First-principles data

| compound | symmetry | functional | relaxed volume (MLIP only) [Å³ per atom] | MLIP formation energy of the MLIP-relaxed structure [eV/atom] | MLIP hull distance at the MLIP-optimized geometry [meV per atom] |
|---|---|---|---|---|---|
| BaIr3SnS2 | R-3m | the learned potential PET-MAD, at its own relaxed structure and not DFT's | 22.26 | -0.685 | 228 |
| Cl6 Cu1 Hg2 | Ibam | a learned potential, which relaxed it where DFT didn't | 27.66 | -0.724 | 48 |
| C3 Li7 Nb2 | P$\bar{3}$m1 | a learned potential, which relaxed it where DFT didn't | 16.01 | -0.096 | 159 |
| Sc2Ti2IrB5 | Cmcm | a learned potential, which relaxed it where DFT didn't | 11.24 | -0.936 | 59 |
| Be1 C1 N2 | Pmmn | the learned potential PET-MAD, at its own relaxed structure and not DFT's | 9.46 | -0.507 | 7 |
| Bi2 Cu1 Rb1 Se1 Te3 | Cmcm | a learned potential, which relaxed it where DFT didn't | 31.90 | -0.382 | 60 |
| B2 C2 Li1 Sc1 | P$\bar{6}$m2 | a learned potential, which relaxed it where DFT didn't | 8.24 | -0.522 | 57 |
| Ag1 Al2 Li1 | P4/mmm | a learned potential, which relaxed it where DFT didn't | 15.78 | -0.106 | 49 |
| B1 Cl3 La3 N3 | P6$_3$/m | a learned potential, which relaxed it where DFT didn't | 18.44 | -1.885 | 209 |
| Be1 Co1 P1 | F$\bar{4}$3m | a learned potential, which relaxed it where DFT didn't | 11.12 | -0.300 | 168 |
| N1 Na1 O1 Si1 | Pnma | a learned potential, which relaxed it where DFT didn't | 11.27 | -1.872 | 89 |
| O1-cobalt dioxide | - | the learned potential PET-OMATPES, at its own relaxed structure and not DFT's | 9.82 | -0.950 | 128 |
| Na3Mn2S4 | C2/c | a learned potential, which relaxed it where DFT didn't | 21.27 | -1.136 | 40 |
| Bi1 F6 H2 Tl1 | P4$_2$22 | the learned potential PET-MAD, at its own relaxed structure and not DFT's | 14.74 | -2.025 | 102 |
| La2 Sb1 Sn1 Te2 | P$\bar{4}$m2 | a learned potential, which relaxed it where DFT didn't | 30.34 | -1.375 | 18 |
| Li1 Na1 O6 P2 | P1 | a learned potential, which relaxed it where DFT didn't | 13.51 | -2.522 | 38 |
| Ag2 Au4 Gd3 In3 | I4/mmm | the learned potential PET-OMATPES, at its own relaxed structure and not DFT's | 21.51 | -0.626 | 37 |
| Ca1 P4 Sc5 | P$\bar{3}$m1 | a learned potential, which relaxed it where DFT didn't | 21.68 | -1.260 | 93 |